First-principles data

compound  space group  theory  remark  total magnetic moment [μB per formula unit]
Sr₂Hf(CN₂)₄  Pmna, No. 53  r²SCAN  -  0.00
L21 Co₂HfAl  -  r²SCAN  -  0.00
ScCr₂O₃Cl₃  Pmmn, No. 59  r2SCAN+rVV10  the magnetic order is undecided  6.00
Co₃Fe₂Ni  Pmm2, No. 25  PBE  another spin order may be lower  10.44
AgCu2O4  P21  r²SCAN  -  0.00
TlPu₂O₂  I4/mmm, No. 139  r²SCAN  -  0.00
Co₂Al₂GeO₈  C2/m, No. 12  r2SCAN+U  -  0.00
CdBi2  Pa-3  r2SCAN+rVV10  -  0.00
calcium plumbate  P6̄2m, No. 189  r²SCAN  -  0.00
AgBi₃S₅  C2/m, No. 12  r2SCAN+rVV10  -  0.00
Ta₇Rh₂₁Pt₁₂  P6̄m2, No. 187  PBEsol  -  0.00
Cs2AgGaBr6  P-3m1  HSEsol  -  0.00
K₂EuNb₅O₁₅  Pbam, No. 55  r²SCAN  -  6.00
Zn2TiMnO6  P4/mmm  LDA  not the ground state  2.96
AlGe5Bi2  Pm  r2SCAN+rVV10  -  0.00
VRh₂Ga  Fm3̄m, No. 225  MS-PBEl  other calculations of this phase find no net moment  1.93
strontium iron niobate  P4/mmm, No. 123  HSEsol  other calculations of this phase find no net moment  5.0
TiCo₂Ni  P4/mmm, No. 123  PBEsol  -  1.65
CuGaTeS  Cc, No. 9  r2SCANh  -  0.00
Be4B  P-3m1  r²SCAN  -  0.00
MnIn₂TiO₆  R3, No. 146  r2SCAN+U  -  5.0
Rb₄NbInP₄  I222, No. 23  r²SCAN  -  0.00
MgMnCr₄Se₈  F4̄3m, No. 216  PBEsol  -  17.00
AlGe₈Sb  Imm2, No. 44  r2SCAN+rVV10  -  0.00
YCuSe₂  P3m1, No. 156  r2SCANh  -  0.00
CuAgIrBr₆  R3, No. 146  LDA  another spin order may be lower  0.56
TiAg  Imma, No. 74  r²SCAN  another spin order may be lower  1.15
BiAsSe₃  R3m, No. 160  optB86b-vdW  -  0.00
Ba₄Cu₃O₆(O₂)  Cmcm, No. 63  r2SCAN+U+rVV10  -  0.00
Nb5Ge3  I4/mcm  optB86b-vdW  -  0.00
Li₂Cu₂O₃  P1̄, No. 2  r2SCAN+U  the magnetic order is undecided  0.00
FeCrO3  Pnma  r²SCAN  -  0.00